Simulation summary

MgCuP in Pnma by r2SCAN+rVV10 → conventional cell volume (12 atoms) 174.6 Å³
rock-salt ZrN by rVV10 → cell volume V 99.28 Å³, number of formula units Z 4
cubic Pb$_2$CoPO$_6$ in Fm$\bar{3}$m by GGA-PBEsol → cell volume V 432.8 Å³, number of atoms in the cell 40, volume per atom 10.82 Å³
cubic Ir$_2$CuGa in Fm$\bar{3}$m by GGA-PBEsol → volume of the unit cell 211.1 Å³, number of formula units Z 4
CrB-type CaSi in Cmcm by PET-OMAD-S (machine-learned potential) → volume of the conventional unit cell 184.1 Å³, number of formula units Z 4
orthorhombic SrAl$_2$Po$_4$ in Cccm by r2SCAN+rVV10 → unit-cell volume 999.0 Å³, number of atoms in the cell 28
Ti3OsIr in I4mm by r²SCAN → cell volume (10 atoms) 149.9 Å³
rock-salt BaTe in Fm$\bar{3}$m by GGA-PBEsol → unit cell volume 334.7 Å³, number of atoms in the cell 8
rhombohedral HgZn$_4$SSe$_4$ in R3m by HSE → unit cell volume (hexagonal axes) 709.2 Å³, number of formula units Z 3, volume per atom 23.64 Å³
W3TaSe6Te2 in Pmm2 by PBE+D3(BJ) → unit cell volume (12 atoms) 256.4 Å³
CdI2-type PdTe$_2$ by SCAN → unit cell volume 71.85 Å³, number of formula units Z 1
tetragonal ScMgAg in I4mm by r²SCAN → unit cell volume 123.7 Å³, number of atoms in the cell 6
GeSnO4 in P63mc by GGA-PBEsol → unit cell volume 295.6 Å³, number of formula units Z 2, volume per atom 24.64 Å³
monoclinic CoNiAl$_2$ in P2$_1$/m by r²SCAN → volume of the unit cell (8 atoms) 96.25 Å³, volume per atom 12.03 Å³
cubic Ag$_2$MgBr$_4$ in Fd$\bar{3}$m by GGA-PBEsol → conventional cell volume (Z = 8) 1490 Å³
monoclinic HgCdO$_2$ in C2/m by r²SCAN → unit cell volume 129.7 Å³, number of formula units Z 2
monoclinic NaLiC$_2$ in C2/c by GGA-PBE → unit-cell volume 241.0 Å³, number of formula units Z 4
ilmenite LiNbO$_3$ by SCAN → conventional cell volume (hexagonal axes) 337.6 Å³, number of formula units Z 6, volume per atom 11.25 Å³
Zr2GaC in R-3m by r²SCAN → unit cell volume (hexagonal axes, Z = 3) 202.3 Å³, volume per atom 16.86 Å³
orthorhombic VBO$_4$ in C222$_1$ by r²SCAN → conventional cell volume 329.5 Å³, number of formula units Z 4, volume per atom 13.73 Å³
tetragonal Fe$_2$Al in I4/mmm by GGA-PBEsol (remark: doubtful: it relaxed to a cell whose proportions differ from the given one's by over 8%) → volume of the unit cell (6 atoms) 69.53 Å³, volume per atom 11.59 Å³
CsCl-type CaTl by DFT-LDA → volume of the conventional unit cell 53.01 Å³, number of atoms in the cell 2
La5Si3 in I4/mcm by PET-OMat-S (machine-learned potential) → unit-cell volume (32 atoms) 893.7 Å³
orthorhombic IrCo$_6$Ag$_5$ in Cmmm by r²SCAN → unit-cell volume 341.8 Å³, number of atoms in the cell 24, volume per atom 14.24 Å³
cubic Ca$_4$Sb$_3$ in I$\bar{4}$3d by r²SCAN → volume of the unit cell (Z = 4) 849.2 Å³
W2Mo8AlNi in P-1 by PET-OMat-S (machine-learned potential) → cell volume (12 atoms) 185.3 Å³
tetragonal Na$_2$HfTaO$_6$ in P4/mmm by r²SCAN → unit cell volume (Z = 1) 129.9 Å³
hexagonal NaGeP in P6$_3$mc by r²SCAN → unit cell volume (6 atoms) 129.5 Å³
BaMgTe2 in Cmcm by HSE → unit-cell volume (16 atoms) 588.0 Å³, volume per atom 36.75 Å³
monoclinic InAl$_3$Sb$_4$ in Cm by PET-OMat-S (machine-learned potential) → conventional cell volume 506.8 Å³, number of atoms in the cell 16
Sc2Si in P-3m1 by rVV10 → volume of the conventional unit cell (Z = 1) 73.18 Å³
tetragonal LaPt$_5$P in P4/mmm by BEEF-vdW → cell volume V 125.5 Å³, number of formula units Z 1